Within r²SCAN, Pd<sub>4</sub>Sr<sub>4</sub>Si<sub>3</sub> (C2/c, no. 15) is found to have a convex hull distance ΔE<sub>hull</sub> of 43 meV per atom, an E<sub>coh</sub> of 4.15 eV per atom, an electronic DOS g(E<sub>F</sub>) of 0.40 per eV per atom, an unenhanced Sommerfeld coefficient γ of 10.2 mJ/(mol K²) and a crystal density of 5.76 g cm⁻³.

Within PBEsol+DMFT, Y2Ru3Li (R-3m) is found to have a Sommerfeld coefficient γ of 16.524 mJ/(mol K²).

CuScP<sub>2</sub> (Fmm2, no. 42) was studied in r²SCAN, where its convex hull distance ΔE<sub>hull</sub> equals 58 meV per atom, its E<sub>coh</sub> equals 4.54 eV per atom, its electronic DOS g(E<sub>F</sub>) equals 0.15 per eV per atom, its unenhanced Sommerfeld coefficient γ equals 1.44 mJ/(mol K²) and its crystal density equals 4.67 g cm⁻³.

Os<sub>4</sub>Y<sub>3</sub>Si<sub>12</sub> (Cmce, no. 64) was studied in r²SCAN, where its convex hull distance ΔE<sub>hull</sub> equals 22 meV per atom, its E<sub>coh</sub> equals 5.90 eV per atom, its electronic DOS g(E<sub>F</sub>) equals 0.20 per eV per atom, its unenhanced Sommerfeld coefficient γ equals 8.9 mJ/(mol K²), its crystal density equals 7.40 g cm⁻³ and its ΔH<sub>f</sub> (incl. SOC) equals -0.577 eV per atom.

IrCuTeO<sub>6</sub> (C2/c, no. 15) was studied in r2SCAN+U, where its convex hull distance ΔE<sub>hull</sub> equals 96 meV per atom, its electronic DOS g(E<sub>F</sub>) equals 0.30 per eV per atom, its unenhanced Sommerfeld coefficient γ equals 6.39 mJ/(mol K²), its crystal density equals 7.82 g cm⁻³ and its ΔH<sub>f</sub> (incl. SOC) equals -0.941 eV per atom.

Within r2SCAN+rVV10, 43In<sub>2</sub>O<sub>3</sub>-13.3Ga<sub>2</sub>O<sub>3</sub>-26.6ZnO-17.2SiO<sub>2</sub> glass (mol%) (remark: a learned potential made the glass) is found to have a vibrational entropy at 300 K of 2.54 k_B per atom and a zero-point energy per atom of 67.2 meV per atom.

Within r2SCAN+rVV10, Si<sub>31</sub>C<sub>51</sub>N<sub>18</sub> glass (ρ = 2.903 g/cm³) (remark: a learned potential made the glass) is found to have a vibrational entropy at 300 K of 1.018 k_B per atom and a zero-point energy per atom of 124 meV per atom.

CrNb2O6 (P42/mnm) was studied in r2SCAN+U, where its constant-volume heat capacity at 50 K equals 17.1 J/(mol K), its constant-volume heat capacity at 100 K equals 58.5 J/(mol K), its constant-volume heat capacity at 200 K equals 131.4 J/(mol K), its constant-volume heat capacity at 298 K equals 170.1 J/(mol K), its constant-volume heat capacity at 600 K equals 207.9 J/(mol K) and its constant-volume heat capacity at 1000 K equals 217.8 J/(mol K).

Ni<sub>5</sub>Ca<sub>2</sub>Sb<sub>3</sub> (Cmc2<sub>1</sub>, no. 36) was studied in r²SCAN, where its convex hull distance ΔE<sub>hull</sub> equals 67 meV per atom, its E<sub>coh</sub> equals 3.94 eV per atom, its electronic DOS g(E<sub>F</sub>) equals 0.52 per eV per atom, its unenhanced Sommerfeld coefficient γ equals 12.2 mJ/(mol K²), its crystal density equals 6.85 g cm⁻³ and its ΔH<sub>f</sub> (incl. SOC) equals -0.430 eV per atom.

A (10-11)-oriented surface of In<sub>2</sub>Ti<sub>3</sub> (R-3m, no. 166) (t<sub>film</sub> = 3.9 Å) was studied in PBEsol+DMFT, where its Sommerfeld coefficient γ equals 30.980 mJ/(mol K²).

Within r²SCAN, Sn<sub>3</sub>AlIn<sub>2</sub>Au<sub>4</sub> (P3m1, no. 156) is found to have a convex hull distance ΔE<sub>hull</sub> of 39 meV per atom, an E<sub>coh</sub> of 3.38 eV per atom, an electronic DOS g(E<sub>F</sub>) of 0.32 per eV per atom, an unenhanced Sommerfeld coefficient γ of 7.5 mJ/(mol K²), a crystal density of 10.19 g cm⁻³ and a ΔH<sub>f</sub> (incl. SOC) of -0.213 eV per atom.

AgScSe<sub>2</sub> (P-3m1, no. 164) was studied in r²SCAN, where its frequency of the lowest Γ-point optical mode (negative values denote imaginary frequencies) equals 50.04 cm^-1, its directionally averaged linear coefficient of thermal expansion (CTE) at 300 K equals 19.81 ppm/°C, its in-plane (⊥ c) coefficient of linear thermal expansion at 300 K equals 15.39 ppm/°C, its CTE ∥ c at 300 K equals 28.65 ppm/°C, its mode-averaged Grüneisen parameter at T = 300 K equals 2.246 and its constant-pressure heat capacity at 300 K equals 99.68 J/(mol K).